{"formula": "CuV2O6", "sg": "P-1", "xc": "r2SCAN", "volume of the conventional unit cell [Å³]": 110.4, "number of atoms in the cell": 9}
{"formula": "Ta₅Rh", "sg": "Cmmm", "xc": "optB88-vdW", "volume of the conventional unit cell (12 atoms) [Å³]": 208.4}
{"formula": "TiCuIn₂", "sg": "P4/mmm", "xc": "PBE", "volume of the conventional unit cell [Å³]": 73.08, "number of atoms in the cell": 4}
{"formula": "PZT 50/50 (Pb₂ZrTiO₆)", "sg": "Pmm2", "xc": "r2SCAN", "volume of the conventional unit cell (10 atoms) [Å³]": 138.4}
{"formula": "lead bromide (PbBr₂)", "sg": "Cmce", "xc": "r2SCAN+rVV10", "remark": "doubtful: a label or description may not fit the structure that was computed", "volume of the conventional unit cell [Å³]": 432.5, "number of formula units Z": 4}
{"formula": "LuSeH", "sg": "P6̄m2", "xc": "LDA", "volume of the conventional unit cell (Z = 1) [Å³]": 43.33}
{"formula": "quadruple perovskite TmCu₃Fe₄O₁₂", "sg": "Im3̄", "xc": "r2SCAN+U", "volume of the conventional unit cell (Z = 2) [Å³]": 397.2}
{"formula": "Ta₃NbC₄", "sg": "Pm3̄m", "xc": "PBEsol", "volume of the conventional unit cell [Å³]": 87.76, "number of formula units Z": 1}
{"formula": "tetragonal perovskite barium titanate", "xc": "PBEsol", "volume of the conventional unit cell (Z = 1) [Å³]": 64.09}
{"formula": "Pb₂Zn₂SeTe₃", "sg": "P3m1", "xc": "r2SCAN", "volume of the conventional unit cell [Å³]": 281.4, "number of formula units Z": 1}
{"formula": "Hg₇ZnSe₃Te₅", "sg": "R3m", "xc": "r2SCAN", "volume of the conventional unit cell (hexagonal axes) [Å³]": 1557, "number of atoms in the cell": 48, "volume per atom [Å³]": 32.44}
{"formula": "In₈Ga₃", "sg": "C2/m", "xc": "r2SCAN", "volume of the conventional unit cell [Å³]": 529.2, "number of atoms in the cell": 22, "volume per atom [Å³]": 24.05}